[r2SCAN] Ac3 N11 Si6 (P4bm): total magnetic moment = 0.00 μB/formula unit
[r²SCAN+rVV10] Cl2 I3 Nb1 (Imm2): magnetic moment = 0.00 μB/formula unit
[HSE06] Cu2InGaO4 (copper indium gallium oxide) (P-3m1): magnetic moment = 0.00 μB/formula unit
[r²SCAN+rVV10] TlGaAl2As4 (thallium gallium aluminum arsenide) (I-42m): magnetic moment = 0.00 μB per formula unit
[HSE12] FeAs3O7 (C2221) (remark: not the ground state): magnetic moment per formula unit = 1.00 μB
[r²SCAN+rVV10] MgHg3O4 (Pmc21): total spin moment per formula unit = 0.00 μB
[r²SCANh] S6 Se20 Sr27 (Immm): total magnetization = 0.00 μB per formula unit
[r²SCAN+rVV10] bismuth zinc oxyborate (P-421m): total magnetic moment = 0.00 μB per formula unit
[r²SCANh] In14 La16 O48 Pd1 Zn1 (P-1): magnetic moment = 0.00 μB per formula unit
[r2SCAN] As1 Ge2 Pt1 Sr1 (I4mm): total magnetic moment = 0.00 μB/formula unit
[optB86b-vdW] Ba3CaSi2 (P21/m): magnetic moment = 0.00 μB/formula unit
[r2SCAN] NaAgF3 (sodium silver fluoride) (Cc): total spin moment = 0.00 μB per formula unit